compound	symmetry	functional	CIE L*	CIE a*	CIE b*	CIE 1976 a,b chroma
CaMg9Rh2	I41/amd	r²SCAN	86	1	0.00	1
La4Ag2Au3	C2/m	r²SCAN	81	2	10	10
K6Au2HgO	C2/m	r²SCAN	52	4	-8	9
Ba2AgZn3Bi4	P-4m2	r2SCAN+rVV10	76	-1	-2	2
CoAuTe4	C2/m	r2SCAN+rVV10	84	0.00	5	5
Ni5CuGe2	Pbam	r²SCAN	83	1	7	8